First-principles data

Formula & Space group & Functional & Remark & Result \\
\hline
LaMn$_2$GeSi & I4mm, tetragonal & DFT-PBEsol & other calculations of this phase find no net moment & magnetic moment 3.51 μB per formula unit \\
Na$_3$Cd$_3$RuO$_8$ & R$\bar{3}$m, rhombohedral & DFT-r2SCAN & - & total magnetic moment per formula unit 1.00 μB \\
Pb$_4$La$_2$O$_{11}$ & P2$_1$/c, monoclinic & DFT-r2SCAN & - & magnetic moment 0.00 μB per formula unit \\
α-Li$_3$BN$_2$ & - & DFT-HSE06 & - & net magnetic moment 0.00 μB per formula unit \\
Li2Co3O5 & P-1 & r2SCAN+U & the magnetic order is undecided & magnetic moment 1.0 μB per formula unit \\
Na$_2$HfO$_3$ & Pnma, orthorhombic & DFT-r2SCAN & - & net moment 0.00 μB/formula unit \\
CoPt$_2$Ni$_4$ & P$\bar{1}$, triclinic & DFT-PBEsol & another spin order may be lower & magnetic moment 5.09 μB/formula unit \\
CePt2RhB & P4/mmm & PBEsol+SOC & another spin order may be lower & magnetic moment 0.52 μB/formula unit \\